Calculated properties

Compound & Space group & Functional & DOS at EF [per eV per atom] \\
\hline
BaRh2GeAs & I4mm, #107 & DFT (r2SCAN) & 0.44 \\
Ba2MnS4 & Pnma, #62 & r²SCAN+rVV10 & 0.25 \\
Cu4AlSi & Cmcm, #63 & DFT (r2SCAN) & 0.27 \\
Mo12P7 & P-6, #174 & DFT (r2SCAN) & 0.55 \\
Ba7Ag2Au2 & Imm2 & DFT (r2SCAN) & 0.80 \\
LiNbOsAl & F-43m, #216 & DFT (r2SCAN) & 0.68 \\
Sc4InN3 & P6_3/mmc, #194 & DFT (r2SCAN) & 0.24 \\
NbMo3Fe8 & P3m1, #156 & DFT (r2SCAN) & 0.60 \\
Y2In3Sn & Pmm2, #25 & DFT (r2SCAN) & 0.34 \\
Ca3Sn & P6_3/mmc, #194 & DFT (r2SCAN) & 0.28 \\
Zr2Pd3Al & P6_3/mmc, #194 & DFT (r2SCAN) & 0.62 \\
Ba2AgZrS5 & Cmc2_1, #36 & r²SCAN+rVV10 & 0.31 \\